DFT results

SevenNet-0 (machine-learned potential) run on Bi2PdPtY2 (space group R3m) finished: unit cell volume (hexagonal axes) = 460.8 Å³, number of atoms in the cell = 18, volume per atom = 25.60 Å³
r2SCAN run on Ga2NiCa (space group Cmcm) finished: unit cell volume (Z = 4) = 287.5 Å³
PBEsol run on GaB4As2P2Sb (space group P1) finished: cell volume V = 150.2 Å³, number of atoms in the cell = 10, volume per atom = 15.02 Å³
r2SCAN run on Ag5Ni (space group Cmmm) finished: cell volume V (Z = 2) = 193.2 Å³
MACE-MPA-0 (machine-learned potential) run on AlPd3 (space group Pm-3m) finished: unit-cell volume (4 atoms) = 60.18 Å³
r2SCAN+U run on rubidium vanadium(III) diphosphate (RbVP2O7) (space group P21/c) finished: unit cell volume = 603.2 Å³, number of formula units Z = 4
PBEsol run on rock-salt niobium nitride finished: cell volume V (8 atoms) = 83.94 Å³
r2SCAN run on Al2GaPAs2 (space group P3m1) finished: unit-cell volume = 132.7 Å³, number of atoms in the cell = 6
PBEsol run on Cd4MgS5 (space group I-4) finished: unit cell volume (20 atoms) = 484.7 Å³
r2SCAN run on AlCuSSe (space group I212121) finished: unit cell volume = 318.6 Å³, number of atoms in the cell = 16
r2SCAN run on Hf2ScKO6 (space group Amm2) finished: cell volume V (20 atoms) = 272.5 Å³
r2SCAN run on Sn3PdY2 (space group Cm) finished: conventional cell volume (Z = 2) = 290.5 Å³, volume per atom = 24.21 Å³
PBEsol run on Ga2AlN3 (space group C222) finished: cell volume V = 265.5 Å³, number of formula units Z = 4, volume per atom = 11.06 Å³
r2SCAN run on GaNa2KO3 (space group Pnma) finished: unit cell volume (28 atoms) = 403.5 Å³
PBEsol run on RhCuAl2 (space group P4/mmm) finished: volume of the conventional unit cell (Z = 1) = 52.13 Å³
r2SCAN run on PbSn2S3 (space group P-3m1) finished: cell volume V = 151.5 Å³, number of atoms in the cell = 6
PET-OMAD-S (machine-learned potential) run on InAl3N4 (space group Amm2) finished: unit cell volume = 186.8 Å³, number of atoms in the cell = 16
PET-OMAD-S (machine-learned potential) run on ditantalum hydride (Ta2H) (space group C2/m) finished: unit cell volume = 74.76 Å³, number of formula units Z = 2
PET-OMat-S (machine-learned potential) run on lithium cobalt phosphate (LiCoPO4) (space group I-4) finished: unit cell volume (14 atoms) = 172.6 Å³, volume per atom = 12.33 Å³
PBE run on CdPb2S2Se (space group P3m1) finished: volume of the unit cell (6 atoms) = 154.2 Å³
MACE-MPA-0 (machine-learned potential) run on zirconium (Zr) (space group Fm-3m) finished: cell volume = 93.27 Å³, number of atoms in the cell = 4, volume per atom = 23.32 Å³
CHGNet 0.3.0 (machine-learned potential) run on FeCoPt (space group Imm2) (remark: doubtful: it relaxed to a cell whose proportions differ from the given one's by over 8%) finished: unit cell volume (Z = 2) = 77.18 Å³
r2SCAN run on Ni7Pt (space group Fm-3m) finished: conventional cell volume (32 atoms) = 361.0 Å³, volume per atom = 11.28 Å³
MACE-MPA-0 (machine-learned potential) run on Cd3SeTe2 (space group C222) finished: unit cell volume (12 atoms) = 363.5 Å³, volume per atom = 30.29 Å³